1. MgAl10O16 [R3m], at 300 K: r2SCAN frequency at which the normalised accumulated lattice thermal conductivity reaches 50% 121 cm^-1, frequency at which the normalised accumulated lattice thermal conductivity reaches 90% 220 cm^-1
2. Ga2InF9 [P321], T/K = 600: r2SCAN frequency at which the normalised accumulated lattice thermal conductivity reaches 50% 55 cm^-1, frequency at which the normalised accumulated lattice thermal conductivity reaches 90% 271 cm^-1
3. Ba2ScAsO6 [Fm-3m], at 300 K: r2SCAN frequency at which the normalised accumulated lattice thermal conductivity reaches 50% 71 cm^-1, frequency at which the normalised accumulated lattice thermal conductivity reaches 90% 207 cm^-1
4. AlFeCuO4 [P4_122], T/K = 600: r2SCAN+U frequency at which the normalised accumulated lattice thermal conductivity reaches 50% 58 cm^-1, frequency at which the normalised accumulated lattice thermal conductivity reaches 90% 234 cm^-1